Within PBEsol+DMFT at 600 K with a fixed double counting, paramagnetic, Mn2CoH7 (Imm2) (double counting: fixed, kelvin: 600) is found to have a paramagnet's gap by DMFT of 0.3 eV, a paramagnet's largest lasting local moment along one axis by DMFT of 4.1 μB and a largest instantaneous local moment along one axis by DMFT of 4.18 μB. Ni2MnIn (Fm-3m) (double counting: fixed, kelvin: 600) was studied in PBEsol+DMFT at 600 K with a fixed double counting, paramagnetic, where its paramagnet's gap by DMFT equals 0.0 eV, its paramagnet's largest lasting local moment along one axis by DMFT equals 3.7 μB and its largest instantaneous local moment along one axis by DMFT equals 3.80 μB. Within PBEsol+DMFT at 1200 K with a fixed double counting, paramagnetic, Co<sub>3</sub>MnN (Pm-3m) (double counting: fixed, kelvin: 1200) is found to have a paramagnet's gap by DMFT of 0.0 eV, a paramagnet's largest lasting local moment along one axis by DMFT of 3.9 μB and a largest instantaneous local moment along one axis by DMFT of 4.03 μB. Within PBEsol+DMFT at 600 K, paramagnetic, IrNi<sub>3</sub>Cs<sub>4</sub>O<sub>8</sub> (Amm2) (double counting: following, kelvin: 600) is found to have a paramagnet's gap by DMFT of 0.0 eV, a paramagnet's largest lasting local moment along one axis by DMFT of 1.0 μB and a largest instantaneous local moment along one axis by DMFT of 1.36 μB. FeCaN<sub>2</sub> (I-42d) (double counting: following, kelvin: 600) was studied in PBEsol+DMFT at 600 K, paramagnetic, where its paramagnet's gap by DMFT equals 0.0 eV, its mass enhancement by DMFT equals 2.1, its electronic heat capacity coefficient γ by DMFT, per formula unit equals 15.9 mJ/(mol K²), its paramagnet's largest lasting local moment along one axis by DMFT equals 1.1 μB and its largest instantaneous local moment along one axis by DMFT equals 2.20 μB. Within PBEsol+DMFT at 600 K, paramagnetic, Mn<sub>3</sub>Ba<sub>4</sub>N<sub>6</sub> (Pbcn) (double counting: following, kelvin: 600) is found to have a paramagnet's gap by DMFT of 0.0 eV, a paramagnet's largest lasting local moment along one axis by DMFT of 3.8 μB and a largest instantaneous local moment along one axis by DMFT of 3.97 μB. CoSr<sub>2</sub>NCl<sub>2</sub> (Immm) (double counting: following, kelvin: 600) was studied in PBEsol+DMFT at 600 K, paramagnetic, where its paramagnet's gap by DMFT equals 0.0 eV, its paramagnet's largest lasting local moment along one axis by DMFT equals 1.7 μB and its largest instantaneous local moment along one axis by DMFT equals 1.98 μB. Within PBEsol+DMFT at 600 K, paramagnetic, SrCrO<sub>3</sub> (strontium chromite) (P4/mmm) (double counting: following, kelvin: 600) is found to have a paramagnet's gap by DMFT of 0.0 eV, a mass enhancement by DMFT of 3.6, an electronic heat capacity coefficient γ by DMFT, per formula unit of 29.8 mJ/(mol K²), a paramagnet's largest lasting local moment along one axis by DMFT of 1.7 μB and a largest instantaneous local moment along one axis by DMFT of 2.30 μB.